Computed values

Within r²SCAN, CsCa(CO3)F in P-62m is found to have an elastic constant (C11) of 99.9 GPa, an elastic constant (C12) of 38.1 GPa, an elastic constant (C13) of 29.9 GPa, an elastic constant (C33) of 94.9 GPa and an elastic constant (C44) of 22.7 GPa.